Computed values

| Crystal | Symmetry | System | Theory | Remark | Result |
|---|---|---|---|---|---|
| SrCuSbOSe$_2$ | P2$_1$/m, No. 11 | tin atom occupying an antimony lattice site (Sn$_{\mathrm{Sb}}$), at the chemical potential limit most favorable to the defect | r2SCAN with HSE06 band edges | - | formation energy with Fermi level at valence band top (charge 0) 1.20 eV; formation energy with Fermi level at valence band top (charge -1) 1.25 eV |
| beta-germanium nitride | P6$_3$/m, No. 176 | interstitial hydrogen atom (H$_{\mathrm{i}}$), at the chemical potential limit most favorable to the defect | r2SCAN with HSE06 band edges | - | formation energy with Fermi level at valence band top (charge +1) -1.18 eV; formation energy with Fermi level at valence band top (charge -1) 5.16 eV |
| MgF2 | Pbcn | interstitial Li, in the growth that favours it most | r2SCAN with HSE06 band edges | - | formation energy with Fermi level at valence band top (charge +1) -6.50 eV; formation energy with Fermi level at valence band top (charge 0) 2.91 eV |
| aluminum thiophosphate (AlPS$_4$) | P$\bar{4}$2c, No. 112 | sulfur-site vacancy (V$_{\mathrm{S}}$), at the chemical potential limit most favorable to the defect | r2SCAN+rVV10 with HSE06 band edges | - | formation energy with Fermi level at valence band top (charge 0) 1.69 eV; formation energy with Fermi level at valence band top (charge -1) 4.48 eV; formation energy with Fermi level at valence band top (charge -2) 6.99 eV |
| BaNdGaO$_4$ | P2$_1$2$_1$2$_1$, No. 19 | magnesium atom occupying a gallium lattice site (Mg$_{\mathrm{Ga}}$), at the chemical potential limit most favorable to the defect | r2SCAN with HSE06 band edges | - | formation energy with Fermi level at valence band top (charge -1) 2.38 eV |
| HgIn$_4$As$_4$Se | R3m, No. 160 | arsenic-on-selenium antisite defect (As$_{\mathrm{Se}}$), at the chemical potential limit most favorable to the defect | r2SCAN+rVV10 with HSE06 band edges | - | formation energy with Fermi level at valence band top (charge +1) 1.12 eV; formation energy with Fermi level at valence band top (charge 0) 0.93 eV; formation energy with Fermi level at valence band top (charge -1) 0.96 eV |
| ZnAlPSe | R3m, No. 160 | aluminum-site vacancy (V$_{\mathrm{Al}}$), at the chemical potential limit most favorable to the defect | r2SCAN with HSE06 band edges | further charges may be stable | formation energy with Fermi level at valence band top (charge -3) 8.29 eV |
| InAlTe$_3$ | Cc, No. 9 | tellurium-on-aluminum antisite defect (Te$_{\mathrm{Al}}$), at the chemical potential limit most favorable to the defect | r2SCAN+rVV10 with HSE06 band edges | further charges may be stable | formation energy with Fermi level at valence band top (charge +1) 0.91 eV; formation energy with Fermi level at valence band top (charge 0) 1.25 eV; formation energy with Fermi level at valence band top (charge -1) 1.97 eV; formation energy with Fermi level at valence band top (charge -2) 3.48 eV; formation energy with Fermi level at valence band top (charge -3) 4.89 eV |